Calculated properties

compound & space group & method & result \\
\hline
Ca$_{3}$Ga$_{2}$Al$_{4}$ & C2/m, monoclinic & DFT-r2SCAN & V$_{zz}$ at the Ga nucleus 5.70 ×10²¹ V/m²; asymmetry parameter η of the Ga EFG tensor 0.25; Ga NQCC (absolute value) 23.6 MHz; highest-frequency Ga NQR line 11.9 MHz \\
LaCo$_{6}$Ga$_{6}$ & Immm, orthorhombic & DFT-r2SCAN & V$_{zz}$ at the La nucleus -6.83 ×10²¹ V/m²; asymmetry parameter η of the La EFG tensor 0.75; La NQCC (absolute value) 34.0 MHz; highest-frequency La NQR line 6.85 MHz \\
TiRhAu & Imm2, orthorhombic & DFT-r2SCAN & V$_{zz}$ at the Ti nucleus 2.33 ×10²¹ V/m²; asymmetry parameter η of the Ti EFG tensor 0.67; Ti NQCC (absolute value) 13.9 MHz; highest-frequency Ti NQR line 2.84 MHz; V$_{zz}$ at the Rh nucleus -12.2 ×10²¹ V/m²; asymmetry parameter η of the Rh EFG tensor 0.32 \\
Pt$_{8}$Cu$_{3}$B$_{2}$ & C2/m, monoclinic & DFT-r2SCAN & V$_{zz}$ at the B nucleus 1.00 ×10²¹ V/m²; asymmetry parameter η of the B EFG tensor 0.16; B NQCC (absolute value) 0.985 MHz; highest-frequency B NQR line 0.495 MHz \\
RaNiAtO$_{6}$ & C2, monoclinic & r2SCAN+U & V$_{zz}$ at the At nucleus 8.03 ×10²¹ V/m²; asymmetry parameter η of the At EFG tensor 0.66 \\
Ag2NiPO4 & Pmn21 & r2SCAN+U & V$_{zz}$ at the Ag nucleus -6.12 ×10²¹ V/m²; asymmetry parameter η of the Ag EFG tensor 0.67; V$_{zz}$ at the Ni nucleus -8.95 ×10²¹ V/m²; asymmetry parameter η of the Ni EFG tensor 0.15; Ni NQCC (absolute value) 35.1 MHz; highest-frequency Ni NQR line 17.6 MHz \\
CaLaPS & R3m & r2SCAN+rVV10 & V$_{zz}$ at the Ca nucleus 0.149 ×10²¹ V/m²; asymmetry parameter η of the Ca EFG tensor 0.00; Ca NQCC (absolute value) 0.147 MHz; highest-frequency Ca NQR line 0.032 MHz; V$_{zz}$ at the La nucleus 2.18 ×10²¹ V/m²; asymmetry parameter η of the La EFG tensor 0.00 \\
Ba$_{2}$AgAu$_{3}$Ga$_{4}$ & P$\bar{4}$m2, tetragonal & DFT-r2SCAN & V$_{zz}$ at the Ba nucleus 2.06 ×10²¹ V/m²; asymmetry parameter η of the Ba EFG tensor 0.52; Ba NQCC (absolute value) 11.8 MHz; highest-frequency Ba NQR line 6.14 MHz; V$_{zz}$ at the Ag nucleus 7.05 ×10²¹ V/m²; asymmetry parameter η of the Ag EFG tensor 0.00 \\
BaMgZnSi$_{2}$ & I$\bar{4}$m2, tetragonal & DFT-r2SCAN & V$_{zz}$ at the Si nucleus -4.13 ×10²¹ V/m²; asymmetry parameter η of the Si EFG tensor 0.41 \\
C$_{12}$H$_{13}$Cl$_{3}$N$_{4}$O & P$\bar{1}$, triclinic & r2SCAN+rVV10 & V$_{zz}$ at the O nucleus -17.5 ×10²¹ V/m²; asymmetry parameter η of the O EFG tensor 0.21; O NQCC (absolute value) 10.8 MHz; highest-frequency O NQR line 3.22 MHz \\
MgRhAl$_{3}$ & Pnma, orthorhombic & DFT-r2SCAN & V$_{zz}$ at the Mg nucleus 1.11 ×10²¹ V/m²; asymmetry parameter η of the Mg EFG tensor 0.19; Mg NQCC (absolute value) 5.35 MHz; highest-frequency Mg NQR line 1.59 MHz; V$_{zz}$ at the Rh nucleus -6.51 ×10²¹ V/m²; asymmetry parameter η of the Rh EFG tensor 0.68 \\
Pd$_{6}$PtZn$_{2}$ & P4$_{2}$/mnm, tetragonal & DFT-r2SCAN & V$_{zz}$ at the Zn nucleus -0.30 ×10²¹ V/m²; asymmetry parameter η of the Zn EFG tensor 0.71; Zn NQCC (absolute value) 0.873 MHz; highest-frequency Zn NQR line 0.242 MHz \\
Zr2CO & R-3m & DFT-r2SCAN & V$_{zz}$ at the Zr nucleus 2.59 ×10²¹ V/m²; asymmetry parameter η of the Zr EFG tensor 0.00; Zr NQCC (absolute value) 11.0 MHz; highest-frequency Zr NQR line 3.31 MHz; V$_{zz}$ at the C nucleus 0.49 ×10²¹ V/m²; asymmetry parameter η of the C EFG tensor 0.00 \\
TlBiMnBr$_{6}$ & P$\bar{3}$1c, trigonal & r2SCAN+U+rVV10 & V$_{zz}$ at the Tl nucleus -0.93 ×10²¹ V/m²; asymmetry parameter η of the Tl EFG tensor 0.00; V$_{zz}$ at the Bi nucleus 0.64 ×10²¹ V/m²; asymmetry parameter η of the Bi EFG tensor 0.00; Bi NQCC (absolute value) 6.54 MHz; highest-frequency Bi NQR line 1.09 MHz \\
BiSbO4 & Cmcm & DFT-r2SCAN & V$_{zz}$ at the Bi nucleus -27.8 ×10²¹ V/m²; asymmetry parameter η of the Bi EFG tensor 0.32; Bi NQCC (absolute value) 284 MHz; highest-frequency Bi NQR line 46.9 MHz; V$_{zz}$ at the Sb nucleus 3.45 ×10²¹ V/m²; asymmetry parameter η of the Sb EFG tensor 0.62 \\
K$_{4}$Rh$_{3}$IrSe$_{8}$ & R$\bar{3}$m, rhombohedral & DFT-r2SCAN & V$_{zz}$ at the Rh nucleus 2.25 ×10²¹ V/m²; asymmetry parameter η of the Rh EFG tensor 0.04 \\
CaMg$_{2}$Ag$_{2}$ & I4/mmm, tetragonal & DFT-r2SCAN & V$_{zz}$ at the Ca nucleus 1.29 ×10²¹ V/m²; asymmetry parameter η of the Ca EFG tensor 0.00; Ca NQCC (absolute value) 1.27 MHz; highest-frequency Ca NQR line 0.273 MHz; V$_{zz}$ at the Mg nucleus -0.04 ×10²¹ V/m²; asymmetry parameter η of the Mg EFG tensor 0.00 \\
Pd$_{3}$Pt$_{3}$Ga$_{2}$ & Pmmm, orthorhombic & DFT-r2SCAN & V$_{zz}$ at the Ga nucleus 0.53 ×10²¹ V/m²; asymmetry parameter η of the Ga EFG tensor 0.68; Ga NQCC (absolute value) 2.20 MHz; highest-frequency Ga NQR line 1.18 MHz \\
Gd$_{4}$Si$_{3}$S$_{12}$ & R3c, rhombohedral & DFT-r2SCAN & V$_{zz}$ at the Si nucleus 1.99 ×10²¹ V/m²; asymmetry parameter η of the Si EFG tensor 0.80 \\
Tl(IO$_{3}$)$_{3}$ & R$\bar{3}$, rhombohedral & r2SCAN+rVV10 & V$_{zz}$ at the Tl nucleus 2.81 ×10²¹ V/m²; asymmetry parameter η of the Tl EFG tensor 0.00; V$_{zz}$ at the I nucleus -56.9 ×10²¹ V/m²; asymmetry parameter η of the I EFG tensor 0.18; I NQCC (absolute value) 946 MHz; highest-frequency I NQR line 282 MHz \\
EuIn$_{4}$ & C2/m, monoclinic & DFT-r2SCAN & V$_{zz}$ at the Eu nucleus 4.15 ×10²¹ V/m²; asymmetry parameter η of the Eu EFG tensor 0.56; Eu NQCC (absolute value) 90.6 MHz; highest-frequency Eu NQR line 25.8 MHz \\
NpBr$_{3}$Cl & Pmma, orthorhombic & r2SCAN+rVV10 & V$_{zz}$ at the Cl nucleus 4.62 ×10²¹ V/m²; asymmetry parameter η of the Cl EFG tensor 0.05; Cl NQCC (absolute value) 9.12 MHz; highest-frequency Cl NQR line 4.56 MHz \\
Y$_{2}$Rh$_{2}$Cu & Immm, orthorhombic & DFT-r2SCAN & V$_{zz}$ at the Y nucleus -5.04 ×10²¹ V/m²; asymmetry parameter η of the Y EFG tensor 0.90; V$_{zz}$ at the Rh nucleus 14.2 ×10²¹ V/m²; asymmetry parameter η of the Rh EFG tensor 0.80; V$_{zz}$ at the Cu nucleus 6.69 ×10²¹ V/m²; asymmetry parameter η of the Cu EFG tensor 0.15 \\
ZnGa & P4/mmm, tetragonal & DFT-r2SCAN & V$_{zz}$ at the Zn nucleus -0.20 ×10²¹ V/m²; asymmetry parameter η of the Zn EFG tensor 0.00; Zn NQCC (absolute value) 0.585 MHz; highest-frequency Zn NQR line 0.175 MHz; V$_{zz}$ at the Ga nucleus -0.47 ×10²¹ V/m²; asymmetry parameter η of the Ga EFG tensor 0.00 \\
LaAgInGa$_{2}$ & I$\bar{4}$m2, tetragonal & DFT-r2SCAN & V$_{zz}$ at the In nucleus -8.06 ×10²¹ V/m²; asymmetry parameter η of the In EFG tensor 0.00; In NQCC (absolute value) 150 MHz; highest-frequency In NQR line 25.1 MHz; V$_{zz}$ at the Ga nucleus -1.23 ×10²¹ V/m²; asymmetry parameter η of the Ga EFG tensor 0.10 \\
Ca2NiRhSn4 & Amm2 & DFT-r2SCAN & V$_{zz}$ at the Ni nucleus 2.20 ×10²¹ V/m²; asymmetry parameter η of the Ni EFG tensor 0.39; Ni NQCC (absolute value) 8.63 MHz; highest-frequency Ni NQR line 4.42 MHz; V$_{zz}$ at the Rh nucleus -3.92 ×10²¹ V/m²; asymmetry parameter η of the Rh EFG tensor 0.87 \\
Ti$_{2}$IrZn$_{2}$ & Cmmm, orthorhombic & DFT-r2SCAN & V$_{zz}$ at the Ti nucleus -2.57 ×10²¹ V/m²; asymmetry parameter η of the Ti EFG tensor 0.43; Ti NQCC (absolute value) 15.4 MHz; highest-frequency Ti NQR line 3.23 MHz; V$_{zz}$ at the Zn nucleus 8.26 ×10²¹ V/m²; asymmetry parameter η of the Zn EFG tensor 0.32 \\
Y$_{8}$Sn$_{5}$Bi & I$\bar{4}$, tetragonal & DFT-r2SCAN & V$_{zz}$ at the Bi nucleus 21.4 ×10²¹ V/m²; asymmetry parameter η of the Bi EFG tensor 0.00; Bi NQCC (absolute value) 219 MHz; highest-frequency Bi NQR line 36.5 MHz \\
Y$_{2}$RhGa$_{2}$ & C2/m, monoclinic & DFT-r2SCAN & V$_{zz}$ at the Rh nucleus -6.89 ×10²¹ V/m²; asymmetry parameter η of the Rh EFG tensor 0.30 \\
Ba2MgZn7 & P-4m2 & DFT-r2SCAN & V$_{zz}$ at the Ba nucleus -1.07 ×10²¹ V/m²; asymmetry parameter η of the Ba EFG tensor 0.09; Ba NQCC (absolute value) 6.11 MHz; highest-frequency Ba NQR line 3.06 MHz; V$_{zz}$ at the Mg nucleus -0.47 ×10²¹ V/m²; asymmetry parameter η of the Mg EFG tensor 0.00 \\
BiPCl & C2/m, monoclinic & r2SCAN+rVV10 & V$_{zz}$ at the Bi nucleus 35.4 ×10²¹ V/m²; asymmetry parameter η of the Bi EFG tensor 0.75; Bi NQCC (absolute value) 361 MHz; highest-frequency Bi NQR line 57.3 MHz; V$_{zz}$ at the P nucleus 4.64 ×10²¹ V/m²; asymmetry parameter η of the P EFG tensor 0.19 \\
PdSnS$_{4}$ & P2/m, monoclinic & r2SCAN+rVV10 & V$_{zz}$ at the Sn nucleus 4.03 ×10²¹ V/m²; asymmetry parameter η of the Sn EFG tensor 0.63 \\